Simulation summary

| formula | space group | method | remark | result |
|---|---|---|---|---|
| TiY$_{2}$LaO | P4/mmm, No. 123 | PBEsol | - | conventional cell volume (Z = 1) 110.0 Å³ |
| Zn$_{2}$Au | Immm, No. 71 | MS-PBEl | - | conventional cell volume 90.41 Å³; number of formula units Z 2 |
| Gd$_{3}$Tl$_{5}$O$_{12}$ | P-3m1, No. 164 | r²SCAN | - | conventional cell volume (20 atoms) 307.0 Å³; volume per atom 15.35 Å³ |
| Sc$_{6}$CN$_{2}$ | C2/m, No. 12 | PBEsol | - | conventional cell volume (Z = 2) 288.6 Å³; volume per atom 16.03 Å³ |
| GaAlIn2P2As2 | P1, triclinic | PBEsol | - | conventional cell volume 384.5 Å³; number of formula units Z 2 |
| SnHgSr | P6$_{3}$mc, No. 186 | r2SCAN+rVV10 | - | conventional cell volume 171.5 Å³; number of formula units Z 2 |
| Li$_{2}$H$_{6}$S$_{3}$O | Cm, No. 8 | r2SCAN+D3(BJ) | - | conventional cell volume 321.5 Å³; number of atoms in the cell 24; volume per atom 13.40 Å³ |
| SbO | Pm-3m | r2SCAN+rVV10 | - | conventional cell volume (Z = 3) 97.94 Å³ |
| zinc blende MgSe | F-43m, No. 216 | PBE | - | conventional cell volume 215.2 Å³; number of formula units Z 4 |
| LaIrSiP | P4/nmm | PBEsol | - | conventional cell volume (8 atoms) 155.2 Å³ |
| Nb18Mo2O51 | C2/m | PBEsol | - | conventional cell volume (Z = 2) 2029 Å³ |
| Na2Ga2SSe3 | R3m | BEEF-vdW | - | conventional cell volume (hexagonal axes) 659.5 Å³; number of atoms in the cell 24 |
| Hf$_{3}$Te$_{2}$Se | R32, No. 155 | HSE06 | - | conventional cell volume (hexagonal axes) 389.8 Å³; number of formula units Z 3; volume per atom 21.65 Å³ |
| GaLaSe$_{2}$ | R-3m, No. 166 | r²SCAN | - | conventional cell volume (hexagonal axes, Z = 3) 356.4 Å³; volume per atom 29.70 Å³ |
| RhBO$_{3}$ | P6$_{3}$22, No. 182 | r²SCAN | - | conventional cell volume 91.50 Å³; number of formula units Z 2; volume per atom 9.150 Å³ |
| PaTaO5 | Pbcm | r²SCAN | - | conventional cell volume 401.0 Å³; number of atoms in the cell 28 |
| Cu$_{3}$Rh$_{4}$Sb | I4/mmm, No. 139 | r²SCAN | - | conventional cell volume (16 atoms) 218.4 Å³ |
| Sn$_{2}$InS$_{4}$ | Cmmm, No. 65 | r²SCAN | - | conventional cell volume (14 atoms) 338.5 Å³ |
| ordered Cd$_{0.5}$Zn$_{0.5}$Sb$_{2}$ | F222, No. 22 | PET-OMat-S (machine-learned potential) | - | conventional cell volume (24 atoms) 737.3 Å³ |
| GeSi$_{3}$C$_{3}$Sn | P3m1, No. 156 | PBEsol | - | conventional cell volume (8 atoms) 111.2 Å³ |
| Cu$_{2}$MgSc$_{2}$ | P4/mbm, No. 127 | r²SCAN | - | conventional cell volume 182.1 Å³; number of atoms in the cell 10 |
| Sr6SnPbO2 | I4/mmm | PBE | - | conventional cell volume 557.3 Å³; number of atoms in the cell 20 |
| Al$_{4}$W | Cm, No. 8 | r2SCAN+rVV10 | - | conventional cell volume 473.1 Å³; number of atoms in the cell 30; volume per atom 15.77 Å³ |
| AlNi$_{6}$Ta | P6$_{3}$/mmc, No. 194 | revTPSS | - | conventional cell volume 181.3 Å³; number of formula units Z 2; volume per atom 11.33 Å³ |
| ordered YZrSe$_{1.5}$S$_{1.5}$ | Pm, No. 6 | r²SCAN | - | conventional cell volume 256.6 Å³; number of atoms in the cell 10 |
| InTe | P6$_{3}$/mmc, No. 194 | r2SCAN+D3(BJ) | - | conventional cell volume (Z = 2) 119.9 Å³ |
| Sr2VCl6 | P321 | r²SCAN | - | conventional cell volume 777.9 Å³; number of formula units Z 3 |
| Ni$_{5}$Sr$_{15}$O$_{24}$ | Pmmm, No. 47 | r²SCAN | - | conventional cell volume 616.9 Å³; number of atoms in the cell 44 |
| In$_{2}$Ba$_{2}$O$_{5}$ | Ima2, No. 46 | HSE06 | - | conventional cell volume 610.6 Å³; number of formula units Z 4; volume per atom 16.96 Å³ |
| H4MgO2Cl2 | C2/m | PET-OMat-S (machine-learned potential) | doubtful: it relaxed to a cell whose proportions differ from the given one's by over 8% | conventional cell volume 252.5 Å³; number of formula units Z 2 |
| ZnAl$_{3}$P$_{2}$ | C2/m, No. 12 | PBEsol | - | conventional cell volume (24 atoms) 393.5 Å³; volume per atom 16.40 Å³ |
| B4AlSb2PAs2 | Imm2 | PBEsol | - | conventional cell volume (20 atoms) 330.6 Å³ |